{"compound": "wurtzite-derived beryllium silicon nitride", "method": "r²SCAN+rVV10", "unit-cell volume (Z = 4) [Å³]": 133.0}
{"compound": "Fe2Se3O12", "space_group": "P21/c", "method": "HISS", "remark": "not the ground state", "unit-cell volume [Å³]": 927.0, "number of formula units Z": 4, "volume per atom [Å³]": 13.63}
{"compound": "monoclinic CsMnP₂Se₇", "space_group": "C2, #5", "method": "r²SCAN+rVV10", "unit-cell volume [Å³]": 628.1, "number of atoms in the cell": 22}
{"compound": "cubic Ca₃AlO", "space_group": "Pm3̄m, #221", "method": "MACE-MPA-0 (machine-learned potential)", "unit-cell volume [Å³]": 114.8, "number of formula units Z": 1}
{"compound": "monoclinic BaMgPdZn", "space_group": "Cm, #8", "method": "HSE12s", "unit-cell volume [Å³]": 217.1, "number of formula units Z": 2}
{"compound": "hexagonal MgCuP", "space_group": "P6̄2m, #189", "method": "r²SCAN", "unit-cell volume (9 atoms) [Å³]": 131.2, "volume per atom [Å³]": 14.58}
{"compound": "rhombohedral YOH", "space_group": "R3̄m, #166", "method": "AM05", "unit-cell volume (hexagonal axes) [Å³]": 223.2, "number of atoms in the cell": 18}
{"compound": "rhombohedral La₂Rh", "space_group": "R3̄m, #166", "method": "PBEsol", "unit-cell volume (hexagonal axes) [Å³]": 266.9, "number of formula units Z": 3, "volume per atom [Å³]": 29.65}
{"compound": "tetragonal CaC₂ (calcium carbide)", "space_group": "I4/mmm, #139", "method": "PET-MAD (a learned potential that was trained on r²SCAN), at its own relaxed structure and not DFT's", "unit-cell volume [Å³]": 97.32, "number of atoms in the cell": 6, "volume per atom [Å³]": 16.22}
{"compound": "monoclinic ZrS₂ (zirconium disulfide)", "space_group": "P2₁/c, #14", "method": "PET-MAD-S 1.6+D3(BJ) (machine-learned potential)", "unit-cell volume (Z = 4) [Å³]": 246.1}
{"compound": "orthorhombic K₂CoO₃", "space_group": "Cmcm, #63", "method": "HSE06", "unit-cell volume (Z = 4) [Å³]": 437.8, "volume per atom [Å³]": 18.24}
{"compound": "Pb3HgSe4", "space_group": "P4/mmm", "method": "PBEsol", "unit-cell volume (8 atoms) [Å³]": 216.3, "volume per atom [Å³]": 27.04}
{"compound": "α-GeTe", "space_group": "R3m", "method": "PBEsol", "unit-cell volume (hexagonal axes, Z = 3) [Å³]": 156.9, "volume per atom [Å³]": 26.15}
{"compound": "tetragonal Yb₄As₂O", "space_group": "I4/mmm, #139", "method": "HSE06", "unit-cell volume [Å³]": 304.3, "number of atoms in the cell": 14, "volume per atom [Å³]": 21.74}
{"compound": "LiZr2N3", "space_group": "C2/m", "method": "r²SCAN", "unit-cell volume [Å³]": 281.8, "number of atoms in the cell": 24}
{"compound": "orthorhombic As₂O₃ (arsenic trioxide)", "space_group": "P2₁2₁2, #18", "method": "r²SCAN+D4", "unit-cell volume (10 atoms) [Å³]": 191.0, "volume per atom [Å³]": 19.10}